DFT results

According to r2SCAN, Pd2TeSe6 (#162) has a modulus of rigidity (Hill average) of 20.94 GPa, a polycrystalline Young's modulus (Hill) of 55.23 GPa, an elastic modulus C11 of 117.0 GPa, an elastic modulus C12 of 45.31 GPa, an elastic modulus C13 of 43.62 GPa and an elastic modulus C33 of 41.64 GPa.
At the r2SCAN level, Ta2Ag2O3F6 (#19) shows a calculated minimum direct band gap with spin-orbit coupling of 3.24 eV.
At the HSE06 level, WGdRaKO6 (#216) shows a calculated band-gap energy of 3.85 eV.
According to r²SCAN with HSE06 band edges, the V_Ba defect in Sn3Ba2O8 (#12) (optimal growth conditions for forming the defect) has a formation energy at the VBM for charge state +3 of 1.78 eV, a formation energy at the VBM for charge state +2 of 2.54 eV, a formation energy at the VBM for charge state +1 of 3.32 eV, a formation energy at the VBM for charge state -1 of 5.24 eV and a formation energy at the VBM for charge state -2 of 7.01 eV.
At the r2SCAN level, B2 GaCo shows a scattering efficiency per unit path length and solid angle of the strongest Raman peak of 0 ×10⁻⁹ per cm per sr and a combined scattering efficiency of all Raman-active modes of 0 ×10⁻⁹ per cm per sr.
At the r2SCAN level, Zn2NiCa8 (#12) shows a d ln μ/d ln V of the magnetic moment μ of -0.46 and an inverse volume compressibility of 21.2 GPa.
According to r2SCAN, calcium silicon nitride (CaSiN2) (#33) has a bulk modulus B of 143 GPa.
At the r²SCAN+rVV10 level, C12H30N8O6Pt (P-1) shows a N 2p PDOS per atom integrated over occupied states of 3.6, an occupied N 2p band center relative to the valence band maximum of -5.50 eV, a H 1s PDOS per atom integrated over occupied states of 0.5 and an occupied H 1s band center relative to the valence band maximum of -6.78 eV.
At the r2SCAN level, Al2Pt2PdMnTi2 (#115) shows an elastic stiffness constant C11 of 251 GPa, an elastic stiffness constant C12 of 71.4 GPa, an elastic stiffness constant C13 of 149 GPa, an elastic stiffness constant C33 of 188 GPa, an elastic stiffness constant C44 of 82.5 GPa and an elastic stiffness constant C66 of 17.4 GPa.
At the PBEsol level, Fe2Hf (#227) (keeping the HfMo2 lattice) shows a mean nearest-neighbour (NN) spacing of 2.800 Å and a mean Fe-site bond distance (CN = 6) of 2.648 Å.
At the r²SCAN+rVV10 level, C6HN2OS4 (#43) shows an interband contribution to ε_2 at 3 eV of 3.9 and an interband contribution to ε_2 at 5 eV of 1.6.
At the BEEF-vdW level, AlRu6Ti5 (#71) shows a density of electronic states g(E) within roughly 0.4 eV on either side of the Fermi level of 0.347 states/eV per atom.
At the sX-LDA level, Na6Si2O7 (C2/m) shows a calculated band-gap energy of 3.76 eV.
At the r²SCAN+rVV10 with HSE06 band edges level, P on Si's site in BaGeSiS4 (P21/m) (in the growth that favours it most) shows a formation energy at the VBM for charge state +1 of -0.58 eV, a formation energy at the VBM for charge state 0 of 1.66 eV and a formation energy at the VBM for charge state -1 of 3.06 eV.
At the r2SCAN level, IrMnSi (#189) shows a magnitude of the Mn spin magnetic moment with spin-orbit coupling of 3.77 μ_B, a magnitude of the Ir spin magnetic moment with spin-orbit coupling of 0.20 μ_B and a net spin moment with SOC of 3.92 μB per formula unit.
At the r2SCAN level, GaCrTaC (#164) shows an unscreened Drude plasma energy of 2.90 eV, a minimum principal-axis bare plasma energy ħω_p,min of 1.04 eV, a lowest bulk plasmon energy of 20.20 eV, a total solar absorptance of an opaque surface of 46 %, a luminous transmittance of a 10 nm thick film of 22 % and a width of the photon-energy range with hyperbolic dispersion of 0.03 eV.
Experiment gives Al2Te3 (hexagonal, P63mc) a band gap of 2.2 eV. At the BLYP level, aluminium telluride (Al2Te3) (#109) shows a calculated minimum direct band gap of 1.920 eV.
In experiments on ZrO2 (P42/nmc), the linear thermal expansion coefficient is 10 10⁻⁶/K (tetragonal, ceramic, yttria-stabilised (Y-TZP)). According to r2SCAN, zirconium oxide (ZrO2) (#137) has a direction-averaged coefficient of linear thermal expansion (CLTE) at room temperature of 10.7 ppm/°C, a mean CLTE, 300 K to 1000 K of 11.9 ppm/°C, a full-QHA average linear expansion coefficient α at room temperature of 11.6 ppm/°C, a mode-averaged Grüneisen parameter ⟨γ⟩ at room temperature of 2.03, an isochoric temperature derivative of pressure at room temperature of 5.6 MPa/K and a zero-point volume expansion of 0.72 % of volume.
According to r2SCAN, Ga2Au3Sr2 (#63) has a free-carrier plasma frequency of 3.60 eV, a Fermi velocity v_F (rms) of 5.57 ×10⁵ m/s, a ρλ of 23.7 ×10⁻¹⁶ Ω m², a smallest principal plasma frequency of 3.21 eV, a Drude plasma energy (maximum over directions) of 4.09 eV and a resistivity scaling figure of merit ρλ for the best axis of 18.6 ×10⁻¹⁶ Ω m².
At the r²SCAN+rVV10 level, NbAgCs2Te4 (#70) shows a total magnetic moment per atom of 0.00 μB/atom.
At the r²SCAN shifted to the HSE06 gap level, Ag2NpO10P2 (#12) shows a n(0) of 1.97, an electronic part of the relative permittivity (ε_el) of 3.88, a real part of the complex refractive index at 589 nm of 2.08, a Δn (long-wavelength limit) of 0.253, a birefringence at 589 nm of 0.304 and a direct optical absorption onset E_onset at 1 μm⁻¹ of 2.41 eV.
At the r2SCAN level, AlY2Ge2 (#71) shows an unscreened Drude plasma energy of 4.45 eV, a minimum principal-axis bare plasma energy ħω_p,min of 3.20 eV, a lowest bulk plasmon energy of 14.99 eV, a total solar absorptance of an opaque surface of 47 %, a luminous transmittance of a 10 nm thick film of 26 % and a width of the photon-energy range with hyperbolic dispersion of 0.00 eV.
At the r²SCAN+rVV10 level, TlNBr (#14) shows a valence-band density-of-states effective mass of 2.2 m_0, a hole effective density of states (Nv) at room temperature of 8.3e+19 cm^-3 and an energy spacing of the two uppermost valence bands of 0.00 eV.
According to r2SCAN, TaZr2 (#12) has a shortest Ta–Ta bond length of 2.76 Å and a d_NN(Zr–Ta) of 2.96 Å.
In the lab, Bi (R-3m) shows a thermal conductivity of 8.12 W/(m K) (291 K). According to r²SCAN+rVV10, rhombohedral elemental bismuth (at 300 kelvin) (remark: metallic, and in good metals electrons carry most of the heat; the lattice part leaves out scattering by electrons, so may be too high) has a lattice contribution to the thermal conductivity of 3.3 W m⁻¹ K⁻¹, an isotopically pure κ_ph of 3.3 W m⁻¹ K⁻¹, a lattice thermal conductivity including grain-boundary scattering (100 nm grains) of 2.6 W m⁻¹ K⁻¹, a thermal diffusivity of the lattice of 2.9 mm²/s, a C_V of 1.15 MJ/(m³ K) and a C_v-weighted anharmonic phonon linewidth as % of frequency of 1.3.
According to r²SCAN+U shifted to the HSE06 gap, MoYBa2O6 (#12) has a n(0) of 2.19, an electronic part of the relative permittivity (ε_el) of 4.79, a real part of the complex refractive index at 589 nm of 2.27, a Δn (long-wavelength limit) of 0.059, a birefringence at 589 nm of 0.047 and a direct optical absorption onset E_onset at 1 μm⁻¹ of 3.08 eV.
According to r2SCAN, SnIn3Au4Ba2 (#115) has an In 5p PDOS per atom integrated over occupied states of 2.4, a band center ε_5p − E_F of occupied In states of -2.73 eV, a Sn 5s PDOS per atom integrated over occupied states of 1.6, a band center ε_5s − E_F of occupied Sn states of -7.21 eV, a Sn 5p PDOS per atom integrated over occupied states of 3.0 and a band center ε_5p − E_F of occupied Sn states of -2.80 eV.
At the r²SCAN+U level, Li4Ni2OF7 (Cm) shows an enthalpy of formation of -2.57 eV per atom.
According to PBEsol with spin–orbit coupling, Sc2AsTe (#194) has an electron–phonon coupling constant λ of 0.21, a relative contribution of the three lowest phonon branches to λ of 14 %, a superconducting T_c of 0.00 K, an anisotropic T_c of 0.00 K, an electronic heat capacity coefficient renormalised by electron-phonon coupling of 5.9 mJ/(K² mol of formula units) and a density of states at the Fermi level for both spins of 0.52 per eV per atom.
At the r²SCAN+rVV10 level, PbCs2At2Cl2 (#139) shows an effective mass of holes in the a–b plane of 0.58 m_0.
According to r²SCAN+rVV10, a TiSb2(110)/V8N(210) stack has an ideal work of separation of 3.40 J/m2, a minimum interfacial distance of 2.63 Å and a Φ(TiSb2) − Φ(V8N) of 0.52 eV.
At the MS1 level, NbTaSi (#69) shows an enthalpy of formation of -0.49 eV per atom.